Simulation summary

Calculations on GaHf2Zn2 (Cmmm, no. 65) with r2SCAN+SOC yield a volume of the unit cell (10 atoms) of 170.0 Å³.
Calculations on LiPO2F2 (Pnma) with PBE0 yield a conventional cell volume of 288.5 Å³, a number of atoms in the cell of 24 and a volume per atom of 12.02 Å³.
With GGA-PBEsol, we obtain for AgAl4Cu2 (R-3m, no. 166) a cell volume (hexagonal axes, Z = 3) of 342.9 Å³ and a volume per atom of 16.33 Å³.
With r2SCAN+D3(BJ)-ATM+SOC, we obtain for Bi3Sc6Se2Te (C2/m, no. 12) a cell volume (24 atoms) of 576.8 Å³ and a volume per atom of 24.04 Å³.
With HSE, we obtain for Cl2La2OPb2S3 (Pm, no. 6) a unit cell volume (Z = 1) of 310.0 Å³ and a volume per atom of 31.00 Å³.
Calculations on MoW (Fd-3m, no. 227) with r²SCAN yield a volume of the conventional unit cell of 252.3 Å³ and a number of formula units Z of 8.
Calculations on Cr2HfMo6Zr3 (R3m, no. 160) with GGA-PBEsol yield a volume of the conventional unit cell (hexagonal axes, 36 atoms) of 609.9 Å³.
With GGA-PBEsol, we obtain for Ag4Au5In2 (Pbam, no. 55) a cell volume V of 397.6 Å³ and a number of atoms in the cell of 22.
Calculations on CuTe2Y (P3m1, no. 156) with r2SCANh yield a conventional cell volume of 113.2 Å³, a number of atoms in the cell of 4 and a volume per atom of 28.31 Å³.
With r2SCAN+rVV10, we obtain for BiPdTe (P3m1, no. 156) a volume of the unit cell (Z = 1) of 76.50 Å³.
Calculations on L12 CrPt3 (Pm-3m) with PET-OMat (a learned potential that was trained on PBE), at its own relaxed structure and not DFT's yield a conventional cell volume of 59.80 Å³ and a number of formula units Z of 1.
With SOGGA, we obtain for BaGeIr (P4/nmm, no. 129) (remark: doubtful: it relaxed to a cell whose proportions differ from the given one's by over 8%) a cell volume of 157.8 Å³ and a number of formula units Z of 2.
With GGA-PBEsol, we obtain for AlRhRu (Cmcm, no. 63) a unit cell volume of 164.4 Å³ and a number of formula units Z of 4.
With HSE06+D3, we obtain for Cl2GaI (P-1, no. 2) a unit cell volume of 276.8 Å³, a number of formula units Z of 2 and a volume per atom of 34.59 Å³.
With r²SCAN, we obtain for STe4Zn5 (I-4, no. 82) a unit cell volume of 530.9 Å³ and a number of formula units Z of 2.
Calculations on Ir2S3 (R-3c) with r²SCAN yield a unit-cell volume (hexagonal axes) of 491.7 Å³, a number of formula units Z of 6 and a volume per atom of 16.39 Å³.
Calculations on Sr3Rh2Ga4 (C2/m) with r²SCAN yield a cell volume V (18 atoms) of 426.8 Å³.
With GGA-PBEsol, we obtain for KClO4 (perchlorate of potash) (Pnma, no. 62) a conventional cell volume (24 atoms) of 365.0 Å³.
Calculations on Ba2HfNbO6 (Fm-3m, no. 225) with GGA-PBEsol yield a unit-cell volume of 557.2 Å³, a number of atoms in the cell of 40 and a volume per atom of 13.93 Å³.
With r²SCAN, we obtain for CrMg2N4Sr (I-42m, no. 121) a volume of the unit cell of 206.7 Å³, a number of formula units Z of 2 and a volume per atom of 12.92 Å³.
Calculations on MoRu5Si4 (P4/mmm, no. 123) with AM05 yield a unit cell volume of 126.2 Å³ and a number of formula units Z of 1.
With PET-OMat-S (machine-learned potential), we obtain for IrSi2Ti2 (P4/mbm, no. 127) a cell volume (Z = 2) of 147.7 Å³.
Calculations on Bi2O6Sr (P-31m, no. 162) with r²SCAN yield a cell volume V (9 atoms) of 144.5 Å³.
Calculations on Ge3Si2Sn (Cmc21, no. 36) with r²SCAN yield a unit cell volume of 562.3 Å³ and a number of atoms in the cell of 24.
Calculations on LiNbO3-type ZnGeO3 (R3c) with SevenNet-l3i5+D3(BJ) (machine-learned potential) yield a unit cell volume (hexagonal axes) of 293.1 Å³ and a number of formula units Z of 6.
Calculations on Co2Fe11Pd3 (Pm-3m, no. 221) with r²SCAN yield a volume of the conventional unit cell (16 atoms) of 200.6 Å³ and a volume per atom of 12.54 Å³.
Calculations on In2Se3TeZn (Cm, no. 8) with GGA-PBEsol yield a conventional cell volume (Z = 2) of 396.2 Å³.
Calculations on W2Mo2Te5SSe2 (Pm) with r2SCAN+rVV10 yield a unit cell volume of 282.4 Å³ and a number of atoms in the cell of 12.
Calculations on TiS3 (titanium trisulphide) (P21/m, no. 11) with r2SCAN-L yield a volume of the unit cell (Z = 2) of 153.6 Å³.
With r²SCAN, we obtain for C3Ca3IrN3 (P63/m, no. 176) a unit cell volume of 321.8 Å³ and a number of formula units Z of 2.
Calculations on Co10Mo2RhRuW2 (Imm2, no. 44) with GGA-PBEsol yield a volume of the unit cell of 371.5 Å³ and a number of formula units Z of 2.
With r²SCAN, we obtain for Rh8Si3Zn (Pm, no. 6) a conventional cell volume of 158.3 Å³, a number of atoms in the cell of 12 and a volume per atom of 13.19 Å³.